Calculated properties

Calculations on Y4AlS6 in C2 with DFT-r2SCAN yield a unit-cell volume (Z = 2) of 487.4 Å³ and a volume per atom of 22.15 Å³.
With r²SCAN+rVV10, we obtain for Cd3PI2Cl in Pm, monoclinic a cell volume of 221.5 Å³ and a number of atoms in the cell of 7.
Calculations on 2H-PbI2 with SevenNet-l3i5+D3(BJ) (machine-learned potential) yield a cell volume V (3 atoms) of 126.0 Å³ and a volume per atom of 41.99 Å³.
With LDA+U, we obtain for Hg4S2SeTe in R3m, rhombohedral a unit cell volume (hexagonal axes) of 665.0 Å³ and a number of atoms in the cell of 24.